First-principles data

[r²SCAN+rVV10] Re2O7 in P212121: volume of the unit cell = 996.5 Å³, number of atoms in the cell = 72
[r²SCAN] ScTi₄N₅ in C2/m: volume of the unit cell (Z = 2) = 196.0 Å³
[HSE] Ca14HgZnO16 in P4/mmm: volume of the unit cell = 434.6 Å³, number of formula units Z = 1
[HSE] In₂Al₃As₄Sb in I4̄m2: volume of the unit cell = 524.3 Å³, number of formula units Z = 2
[r²SCAN] Sr₂ZnZrO₅ in Ima2: volume of the unit cell (36 atoms) = 527.4 Å³
[revTPSS] MnB4 in P21/c: volume of the unit cell = 141.6 Å³, number of atoms in the cell = 20, volume per atom = 7.080 Å³
[optB88-vdW] NbW₃SeS₃Te₄ in Pm: volume of the unit cell = 282.7 Å³, number of formula units Z = 1
[PET-OMat-S (machine-learned potential)] MgAg₂GeS₄ in P4̄2m: volume of the unit cell (8 atoms) = 183.1 Å³, volume per atom = 22.89 Å³
[r²SCAN+rVV10] Bi₂Mn₂Se₅ in P3̄m1: volume of the unit cell (Z = 1) = 223.7 Å³
[rev-vdW-DF2] HI₃ in P2₁/m: volume of the unit cell = 290.3 Å³, number of atoms in the cell = 8
[HSEsol] RhTaO₄ in P2/c: volume of the unit cell (24 atoms) = 259.2 Å³
[r²SCAN] BaTa₃Zn₅ in P3̄m1: volume of the unit cell = 1538 Å³, number of atoms in the cell = 72
[PET-OMAD-S (machine-learned potential)] GaAl₃Sb₂As₂ in R3m: volume of the unit cell (hexagonal axes, 24 atoms) = 622.3 Å³, volume per atom = 25.93 Å³
[MACE-MPA-0 (machine-learned potential)] InAlPAs in Cm: volume of the unit cell = 595.3 Å³, number of formula units Z = 6
[GGA-PBE] omega-Ti: volume of the unit cell = 51.19 Å³, number of atoms in the cell = 3
[PET-OMat-S (machine-learned potential)] Ba₄SnS₅ in I4/m: volume of the unit cell = 640.0 Å³, number of atoms in the cell = 20
[GGA-PBEsol] BiBa3N in P63/mmc: volume of the unit cell (Z = 2) = 330.9 Å³, volume per atom = 33.09 Å³
[MACE-MPA-0 (machine-learned potential)] dolomite-type BaB₂SnO₆: volume of the unit cell (hexagonal axes, 30 atoms) = 401.2 Å³
[r²SCAN] U₂IrC₂ in I4/mmm: volume of the unit cell = 152.8 Å³, number of atoms in the cell = 10
[PW91] β-W-type Nb₃In: volume of the unit cell (8 atoms) = 151.0 Å³
[PET-OMat-S (machine-learned potential)] VWSn in I4/mmm: volume of the unit cell = 219.0 Å³, number of atoms in the cell = 12
[r²SCAN] YCoSi2 in Cmcm: volume of the unit cell = 257.5 Å³, number of formula units Z = 4
[r²SCAN] Li₇NpSe₆ in R3: volume of the unit cell (hexagonal axes) = 899.2 Å³, number of atoms in the cell = 42
[GGA-PBEsol] MgZnCd2O4 in Amm2: volume of the unit cell = 233.5 Å³, number of formula units Z = 2, volume per atom = 14.59 Å³